DFT results

[vdW-DF-C09] IrRu5 (R32): cell volume V (hexagonal axes, Z = 3) = 243.5 Å³, volume per atom = 13.53 Å³
[PBE] wurtzite ZnS (P63mc): cell volume V = 80.93 Å³, number of atoms in the cell = 4, volume per atom = 20.23 Å³
[PBE] WC-type NbN (P-6m2): cell volume V = 21.87 Å³, number of formula units Z = 1
[PET-OMAD-S (machine-learned potential)] Mo3Hf2N5 (R-3m): cell volume V (hexagonal axes, 30 atoms) = 313.5 Å³, volume per atom = 10.45 Å³